DFT results

With DFT-r2SCAN, we obtain for Zr3Li14K2O14 [Immm] a frequency of the highest polar LO mode of 760 cm^-1.
Calculations on Pb2ZnBeAs4 [I-42m] with MS0 yield a calculated band gap E_g of 0.00 eV.
Calculations on the Sb–P complex (Sb(Si)–P(Si)) in Si with DFT-HSE06 yield a M_tot (q = +2) of 0 Bohr magnetons, a M_tot (q = +1) of 1 Bohr magnetons and a M_tot (q = 0) of 0 Bohr magnetons.
With GW (G0W0@r²SCAN), we obtain for TiAs2O7 [C2/c] a calculated direct gap E_g^dir of 5.41 eV, a QP renormalization factor Z_VBM of 0.74, a quasiparticle renormalization factor Z at the CBM of 0.74, a calculated band gap in the presence of spin-orbit coupling of 5.24 eV and a calculated direct gap E_g,dir with spin-orbit coupling included of 5.41 eV.
Calculations on ferroelectric orthorhombic HfO2(110) with a TaSe3(001) overlayer with r²SCAN+rVV10 with HSE06 band edges (remark: this method failed a lab check: a barrier's change between two metals on one substrate) yield an electron injection barrier of 4.44 eV and a hole injection barrier of 1.60 eV.
Calculations on Sn3PbO8 [P2/m] with DFT-r2SCAN yield a calculated band gap E_g of 0.86 eV.
With DFT-PBEsol, we obtain for AgSbF4 [P4/mmm] (remark: doubtful) a hole effective mass (harmonic mean over directions) of 1.643 m₀.
Calculations on Ca2Rh3IrAs4 [P-4m2] with DFT-r2SCAN yield a N_3d(E_F) of Ca in states/(eV·Ca atom) of 0.26, a N_4d(E_F) of Rh in states/(eV·Rh atom) of 0.50, a N_5d(E_F) of Ir in states/(eV·Ir atom) of 0.54, a N_4s(E_F) of As in states/(eV·As atom) of 0.055 and a N_4p(E_F) of As in states/(eV·As atom) of 0.30.